According to MACE-MPA-0 (machine-learned potential), In2AlGaO6 in R3 has a volume of the unit cell (hexagonal axes) of 329.8 Å³ and a number of formula units Z of 3.

At the r2SCAN+rVV10 level, orthorhombic CrRh$_2$ in Cmcm, #63 shows a cell volume of 153.7 Å³ and a number of formula units Z of 4.